{"formula": "monoclinic Ba2B2O5", "sg": "P21/c", "xc": "r²SCAN", "cell volume per atom [Å³ per atom]": 15.9}
{"formula": "triclinic C6H11N15O6", "sg": "P-1", "xc": "r2SCAN+rVV10", "average net Bader charge per C atom [e]": 1.20, "average net Bader charge per H atom [e]": 0.46, "average net Bader charge per O atom [e]": -0.49, "average net Bader charge per N atom [e]": -0.62}
{"formula": "Ca3Rh2Ga3", "sg": "Pnma", "xc": "PBEsol", "superconducting critical temperature Tc at μ* = 0.10 [K]": 0.51, "superconducting critical temperature Tc at μ* = 0.16 [K]": 0.00}
{"formula": "Sc2Pt2Zn3", "sg": "C2/m", "xc": "r²SCAN", "Sc 3d PDOS at EF (states/eV/Sc atom)": 0.80, "Pt 5d PDOS at EF (states/eV/Pt atom)": 0.13, "Zn 3d PDOS at EF (states/eV/Zn atom)": 0.011}
{"formula": "rhombohedral Sc4Pd2PtAu", "sg": "R-3m", "xc": "r²SCAN", "DOS(EF) [per eV per atom]": 0.55}
{"formula": "monoclinic Au2AsP2", "sg": "C2/m", "case": "positive charge carriers (holes)", "xc": "HSE06 + SOC", "thermoelectric power at 900 K and a carrier density of 1e+18 cm⁻³ [μV K⁻¹]": -17, "thermoelectric power at 900 K and a carrier density of 1e+19 cm⁻³ [μV K⁻¹]": 8, "thermoelectric power at 900 K and a carrier density of 1e+20 cm⁻³ [μV K⁻¹]": 143, "thermoelectric power at 900 K and a carrier density of 1e+21 cm⁻³ [μV K⁻¹]": 70}
{"formula": "orthorhombic SrV2O6", "sg": "Pbcn", "xc": "r²SCAN", "wavenumber of the strongest IR band [cm⁻¹]": 584, "IIR of the most intense line [km/mol per formula unit]": 2374, "total integrated infrared absorption intensity per unit volume [km/mol per Å³]": 106.16, "strongest IR peak intensity normalized to the sum of all IR intensities [%]": 20, "highest zone-centre vibrational wavenumber excluding the longitudinal-optical (LO) shift [cm⁻¹]": 983}
{"formula": "tetragonal La2HfN2Se2", "sg": "I4/mmm", "xc": "r2SCAN + SOC", "remark": "The undoped crystal's own electrons and holes change the coefficient by 10 μV/K or more up to 10¹⁸ per cm³ at 900 K, and the second set's often at heavier doping and lower temperature too. Those values hang on the gap, and on giving electrons and holes the same relaxation time. r2SCAN usually makes a gap too narrow. HSE06 gives these bands a gap of 1.59 eV", "intrinsic S at T = 600 K (DOS scattering model) [μV K⁻¹]": 226, "intrinsic S at T = 900 K (DOS scattering model) [μV K⁻¹]": 111}
{"formula": "ZrTi2Ni2Pd2As4", "sg": "Pm", "xc": "r²SCAN", "DOS(EF) [per eV per atom]": 0.20}
{"formula": "orthorhombic Mn8Si", "sg": "Fmm2", "xc": "r²SCAN", "mean Bader atomic volume of manganese [Å^3]": 13.1, "mean Bader atomic volume of silicon [Å^3]": 16.8}
{"formula": "tetragonal Mn2CoInN", "sg": "P4/mmm", "xc": "LDA+SOC", "net spin moment [μB per atom]": 0.52}
{"formula": "monoclinic Sr2LuWO6", "sg": "C2/m", "xc": "r2SCAN+U", "W–O nearest-neighbor distance [Å]": 1.92, "Lu–O nearest-neighbor distance [Å]": 2.18, "Sr–O nearest-neighbor distance [Å]": 2.54}